Computed values

- Ag3Tl3TeSe5 (space group No. 8): PBEsol cell volume per atom 23.3 Å³/atom